Calculated properties

## monoclinic CaMgBr4 in C2/m, no. 12
HSE06 results
computed band gap energy Eg of the free-standing monolayer: 5.83 eV

## rhombohedral HfSnO3 in R-3, no. 148
HSE06 results
computed band gap energy Eg of the free-standing monolayer: 4.60 eV

## rhombohedral TiGeO3 in R-3, no. 148
HSE06 results
computed band gap energy Eg of the free-standing monolayer: 2.71 eV

## monoclinic GeTaF7 in P2_1, no. 4
HSE06 results
computed band gap energy Eg of the free-standing monolayer: 6.10 eV